r²SCAN with spin–orbit coupling predicts that conduction-band electrons in anti-Ruddlesden–Popper Ca₄As₂O has a thermoelectric power (TEP) at room temperature with doping of 1e+18 per cubic centimetre of -366 μV/K, a thermoelectric power (TEP) at room temperature with doping of 1e+19 per cubic centimetre of -180 μV/K and a thermoelectric power (TEP) at room temperature with doping of 1e+20 per cubic centimetre of -55 μV/K.
HSE06 with spin–orbit coupling gives holes in YCuOS (space group P4/nmm) a thermoelectric power (TEP) at room temperature with doping of 1e+18 per cubic centimetre of 603 μV/K, a thermoelectric power (TEP) at room temperature with doping of 1e+19 per cubic centimetre of 406 μV/K, a thermoelectric power (TEP) at room temperature with doping of 1e+20 per cubic centimetre of 216 μV/K and a thermoelectric power (TEP) at room temperature with doping of 1e+21 per cubic centimetre of 72 μV/K.
r²SCAN with spin–orbit coupling gives holes in BaSn2S5 (space group Pccn) a thermoelectric power (TEP) at room temperature with doping of 1e+18 per cubic centimetre of 684 μV/K, a thermoelectric power (TEP) at room temperature with doping of 1e+19 per cubic centimetre of 486 μV/K, a thermoelectric power (TEP) at room temperature with doping of 1e+20 per cubic centimetre of 294 μV/K and a thermoelectric power (TEP) at room temperature with doping of 1e+21 per cubic centimetre of 121 μV/K.
HSE06 with spin–orbit coupling gives conduction-band electrons in Li₄MoO₅ (space group P1̄) a thermoelectric power (TEP) at room temperature with doping of 1e+18 per cubic centimetre of -722 μV/K, a thermoelectric power (TEP) at room temperature with doping of 1e+19 per cubic centimetre of -524 μV/K, a thermoelectric power (TEP) at room temperature with doping of 1e+20 per cubic centimetre of -327 μV/K and a thermoelectric power (TEP) at room temperature with doping of 1e+21 per cubic centimetre of -140 μV/K.